Calculated properties

- PdGeO4 [C2/m], Pd vacancy: r2SCAN+rVV10 with HSE06 band edges (-1/-2) charge transition level above the VBM 2.29 eV, (-1/-2) charge transition level below the CBM 0.82 eV
- Ga2AlN3 [Imm2], Si on the Ga site: HSE06 (+1/0) charge transition level above the VBM 3.73 eV, (+1/0) charge transition level below the CBM 0.04 eV
- ordered CdSe0.25S0.75 [Pmn2_1], S-on-Se antisite: DD-RSH-CAM (remark: further charges may be stable) (+2/0) charge transition level above the VBM 0.08 eV, (+2/0) charge transition level below the CBM 2.53 eV
- CaZrV2O8 [I-4m2], V vacancy, site 2b at 0 0 0.5: r2SCAN with HSE06 band edges (+3/+2) charge transition level above the VBM 0.85 eV, (+3/+2) charge transition level below the CBM 3.13 eV, (+2/+1) charge transition level above the VBM 1.78 eV, (+2/+1) charge transition level below the CBM 2.20 eV, (+1/-1) charge transition level above the VBM 2.41 eV, (+1/-1) charge transition level below the CBM 1.57 eV
- CuGaTeSe [Cc], H in an interstitial position: r2SCAN+rVV10 with HSE06 band edges (remark: further charges may be stable) (+1/-1) charge transition level above the VBM 0.66 eV, (+1/-1) charge transition level below the CBM 0.70 eV
- MoS2 [P6_3/mmc], H in an interstitial position: HSE06 (remark: The perfect crystal gains by a distortion that a defect or a carrier set off in another calculation, so it is probably unstable at 0 K, and these numbers are for the undistorted form) (+1/0) charge transition level above the VBM 1.33 eV, (+1/0) charge transition level below the CBM 0.41 eV, (0/-1) charge transition level above the VBM 1.57 eV, (0/-1) charge transition level below the CBM 0.17 eV
- CsTbZnSe3 [Cmcm], Cs vacancy: HSE06 (remark: further charges may be stable; 4f levels left out) (0/-1) charge transition level above the VBM 0.07 eV, (0/-1) charge transition level below the CBM 2.91 eV
- Ag2Ga2Te3Se [C2], Fe on the Ga site: HSE06 (0/-1) charge transition level above the VBM 0.28 eV, (0/-1) charge transition level below the CBM 0.98 eV
- In2Ti2O7 [C2/m], native O interstitial: r2SCAN with HSE06 band edges (remark: further charges may be stable) (+2/+1) charge transition level above the VBM 0.84 eV, (+2/+1) charge transition level below the CBM 4.02 eV, (+1/0) charge transition level above the VBM 1.16 eV, (+1/0) charge transition level below the CBM 3.70 eV, (0/-2) charge transition level above the VBM 2.68 eV, (0/-2) charge transition level below the CBM 2.19 eV
- Ba2MgAs2 [Cmc21], Pr on Ba's site, site 4a at 0 0.04 0: r2SCAN+rVV10 with HSE06 band edges (remark: 4f levels left out) (+1/0) charge transition level above the VBM 1.44 eV, (+1/0) charge transition level below the CBM 0.02 eV
- Si2(CN2)N2 [Aea2], Si vacancy: HSE06 (+2/+1) charge transition level above the VBM 1.09 eV, (+2/+1) charge transition level below the CBM 4.71 eV, (+1/0) charge transition level above the VBM 2.18 eV, (+1/0) charge transition level below the CBM 3.61 eV, (0/-2) charge transition level above the VBM 2.73 eV, (0/-2) charge transition level below the CBM 3.07 eV